DFT results

| Crystal | Symmetry | Theory | Result |
|---|---|---|---|
| MgZnSi2Sb3P | P1 | PBEsol | unit cell volume 207.5 Å³; number of formula units Z 1 |
| Ti4NbN5 | C2/m | r2SCAN | unit cell volume 194.8 Å³; number of atoms in the cell 20 |
| ε-InSe | - | rev-vdW-DF2 | unit cell volume (8 atoms) 238.6 Å³ |
| PbFCl-type EuBrF | P4/nmm | r2SCAN | unit cell volume 129.1 Å³; number of atoms in the cell 6 |
| SrPrCuSe2S | Cmcm, No. 63 | r2SCAN | unit cell volume (24 atoms) 595.9 Å³ |
| YCl3 | Pm-3m, No. 221 | LDA | unit cell volume 136.1 Å³; number of atoms in the cell 4 |
| Ru4Cu3Ag | R-3m, No. 166 | PBEsol | unit cell volume (hexagonal axes) 316.2 Å³; number of formula units Z 3 |
| CdTl2GePo4 | I-42m, No. 121 | r2SCAN+rVV10 | unit cell volume 532.3 Å³; number of formula units Z 2 |
| GaBNP | P3m1, No. 156 | PBE | unit cell volume (4 atoms) 48.11 Å³ |
| Sc6Rh7Ga16 | Fm-3m, No. 225 | r2SCAN | unit cell volume 1871 Å³; number of atoms in the cell 116 |
| Ir3CoAl6 | P3m1, No. 156 | PBEsol | unit cell volume 149.5 Å³; number of atoms in the cell 10; volume per atom 14.95 Å³ |
| ScAlCO | R-3m, No. 166 | r2SCAN | unit cell volume (hexagonal axes, 24 atoms) 278.4 Å³; volume per atom 11.60 Å³ |